DFT results

Task: estimate the HISS result for Zn₃Rh₂La in P6/mmm.
Answer: cell volume 105.8 Å³, number of formula units Z 1 and volume per atom 17.63 Å³

Q: What does GGA-PBEsol give for Ga₂Mg₄AsPN₈ in Pm?
A: The cell volume (Z = 1) is 182.5 Å³.